At the r²SCAN level, C1 Sc4 [P-3m1] shows a mean interband ε2 from 800 to 2500 nm of 15.

According to r²SCAN, Cr3 Mn4 V1 [Pmmm] has a mean interband ε2 from 800 to 2500 nm of 12.

According to r²SCAN, La3 Rh3 Sn1 [Cmcm] has a mean interband ε2 from 800 to 2500 nm of 32.

According to r²SCAN, Au6 Zn1 [P4/mmm] has a mean interband ε2 from 800 to 2500 nm of 43.

At the r2SCAN+rVV10 level, As1 In2 Sr1 [Amm2] shows a mean interband ε2 from 800 to 2500 nm of 26.

According to r2SCAN+rVV10, Ba3Pd2Sb4 [C2/m] has a mean interband ε2 from 800 to 2500 nm of 22.

At the r²SCAN level, Ca1 Ni1 Sn2 [P2_1/m] shows a mean interband ε2 from 800 to 2500 nm of 22.

At the r²SCAN level, Cu1 Pd1 Zr2 [P4/mmm] shows a mean interband ε2 from 800 to 2500 nm of 46.

At the r²SCAN level, NbPd2Pt4 [C2/m] shows a mean interband ε2 from 800 to 2500 nm of 66.

At the r²SCAN level, Hf2ZrSi2 [P4/mbm] shows a mean interband ε2 from 800 to 2500 nm of 28.

At the r²SCAN level, As1 N2 Si1 Ti4 [P-6m2] shows a mean interband ε2 from 800 to 2500 nm of 39.

At the r²SCAN level, Hf2Pd3Au4 [C2/m] shows a mean interband ε2 from 800 to 2500 nm of 28.

At the r²SCAN level, Ca5 Cu3 [P4/mmm] shows a mean interband ε2 from 800 to 2500 nm of 17.

At the r²SCAN level, Cu1 Sn4 Y2 [Amm2] shows a mean interband ε2 from 800 to 2500 nm of 38.

At the r²SCAN level, Sc6Sn2P [P-62m] shows a mean interband ε2 from 800 to 2500 nm of 25.

According to r²SCAN, Ga1 Ru2 [I4/mmm] has a mean interband ε2 from 800 to 2500 nm of 47.

At the r²SCAN level, Ag7 Au2 In2 [C2/m] shows a mean interband ε2 from 800 to 2500 nm of 46.

At the r²SCAN level, Be1 Os4 Ti5 [P4/mmm] shows a mean interband ε2 from 800 to 2500 nm of 17.

At the r²SCAN level, La2Pt3SnSi4 [P-4m2] shows a mean interband ε2 from 800 to 2500 nm of 26.

According to r²SCAN, Ir2 Ti1 Y2 [C2/c] has a mean interband ε2 from 800 to 2500 nm of 39.

At the r²SCAN level, Hf2 N1 Zn1 [P6_3/mmc] shows a mean interband ε2 from 800 to 2500 nm of 24.

At the r²SCAN level, Cu4 Eu1 P3 [P4/mmm] shows a mean interband ε2 from 800 to 2500 nm of 17.

According to r²SCAN, Ca5 Cu2 Sn5 [Immm] has a mean interband ε2 from 800 to 2500 nm of 21.

At the r²SCAN level, Mo1 Si1 [Pnma] shows a mean interband ε2 from 800 to 2500 nm of 31.